Computed values

| formula | space group | theory | result |
|---|---|---|---|
| vacancy-ordered double perovskite PtRb2Cl6 | - | WC | unit cell volume 958.1 Å³; number of atoms in the cell 36 |
| Pt | - | GFN1-xTB (tight binding) | unit cell volume 69.25 Å³; number of atoms in the cell 4 |
| TlLiRb2Br5 | No. 36 | r²SCAN+rVV10 | unit cell volume (Z = 4) 1174 Å³ |
| Ni5Ru | No. 38 | DFT (PBEsol) | unit cell volume (12 atoms) 131.8 Å³ |
| In2Cs2O3 | No. 155 | r²SCAN+rVV10 | unit cell volume (hexagonal axes, 21 atoms) 456.3 Å³ |
| Pt6ZrSi4 | No. 187 | MACE-MPA-0 (machine-learned potential) | unit cell volume (11 atoms) 170.0 Å³ |
| ε-Ti2N | - | r2SCAN meta-GGA | unit cell volume 73.62 Å³; number of formula units Z 2 |
| Sc6O | No. 162 | SevenNet-l3i5 (machine-learned potential) | unit cell volume 142.0 Å³; number of atoms in the cell 7; volume per atom 20.29 Å³ |
| SnRhLa4 | No. 11 | r2SCAN meta-GGA | unit cell volume (Z = 2) 388.9 Å³ |
| Zr5Al2C3 | R-3m | PET-OMAD-S (machine-learned potential) | unit cell volume (hexagonal axes, 30 atoms) 484.1 Å³ |
| SnIrSc | No. 62 | r2SCAN meta-GGA | unit cell volume (12 atoms) 233.8 Å³ |
| In36Au17Pd | No. 123 | r2SCAN meta-GGA | unit cell volume (54 atoms) 1268 Å³ |
| ZrNCl | No. 164 | r²SCAN+D4 | unit cell volume (6 atoms) 119.6 Å³ |
| CdLi2SiS2Se2 | No. 5 | DFT-LDA | unit cell volume 334.2 Å³; number of formula units Z 2; volume per atom 20.89 Å³ |
| L12 Pd3Fe | - | HSEsol | unit cell volume 56.17 Å³; number of atoms in the cell 4; volume per atom 14.04 Å³ |
| Fe5Ge | C2/m | r2SCAN meta-GGA | unit cell volume (12 atoms) 143.4 Å³ |
| SnPbBaO4 | No. 36 | r2SCAN meta-GGA | unit cell volume (Z = 4) 452.5 Å³ |
| quadruple perovskite Fe4Cu3GdO12 | - | r²SCAN+U | unit cell volume 402.0 Å³; number of atoms in the cell 40 |
| alpha-Ba2P2O7 | - | r²SCAN+rVV10 | unit cell volume (Z = 4) 714.1 Å³ |
| rutile PtO2 | P42/mnm | r2SCAN meta-GGA | unit cell volume (6 atoms) 65.34 Å³ |
| TcCs2Cl5F | No. 107 | r²SCAN+rVV10 | unit cell volume (18 atoms) 509.6 Å³; volume per atom 28.31 Å³ |
| NaPS2 | No. 8 | HSE06 hybrid DFT | unit cell volume 178.4 Å³; number of atoms in the cell 8 |
| V3HgMgO8 | No. 186 | PBE+U | unit cell volume 317.7 Å³; number of formula units Z 2; volume per atom 12.22 Å³ |
| NbInO3 | No. 227 | HSE06 hybrid DFT | unit cell volume (Z = 16) 1178 Å³ |